crystal & functional & result \\
\hline
P42/mnm RuO2(100) on R-3m KTbS2(10-14) & r2SCAN+rVV10 & smallest cross-interface atomic separation 2.16 Å; interface dipole (ID) 1.35 eV \\
cubic ZrIr3(111)/hexagonal perovskite Ba5Ta4O15(0001) & r2SCAN+rVV10 & smallest cross-interface atomic separation 2.25 Å; interface dipole (ID) 3.09 eV \\
cubic RuAl(110)/spinel Mg2GeO4(110) & r2SCAN+rVV10 & smallest cross-interface atomic separation 2.04 Å; interface dipole (ID) -0.153 eV \\
Pm-3m TbMg(110) on Fm-3m PbTe(110) & r2SCAN+rVV10 & smallest cross-interface atomic separation 2.99 Å \\
fcc Au(110)/cubic Y2Ti2O7(110) & r2SCAN+rVV10 & smallest cross-interface atomic separation 2.27 Å; interface dipole (ID) 1.04 eV \\
cubic LaSb(100)/cubic ZrO2(111) & r2SCAN+rVV10 & smallest cross-interface atomic separation 2.39 Å; interface dipole (ID) -0.01 eV \\
fcc Ag(110)/cubic CdS(110) & r2SCAN+rVV10 & smallest cross-interface atomic separation 2.52 Å; interface dipole (ID) -0.915 eV \\
α-Ti3AlC2(0001)/α-Ti3SiC2(0001) & r2SCAN+rVV10 & smallest cross-interface atomic separation 2.69 Å; contact potential difference (CPD) -0.781 eV \\
Fm-3m Ni(100) on I4/mmm Ca4Sb2O(001) & r2SCAN+rVV10 & smallest cross-interface atomic separation 2.79 Å; interface dipole (ID) 2.35 eV \\
β′-TaRu(110)/hexagonal BN(0001) & r2SCAN+rVV10 & smallest cross-interface atomic separation 2.23 Å; interface dipole (ID) 1.55 eV \\
hexagonal Ho(0001)/trigonal InSiTe3(0001) & r2SCAN+rVV10 & smallest cross-interface atomic separation 2.87 Å; interface dipole (ID) -1.18 eV \\
cubic ScPt3(100)/rock-salt MgO(100) & r2SCAN+rVV10 & smallest cross-interface atomic separation 2.58 Å; interface dipole (ID) 1.44 eV \\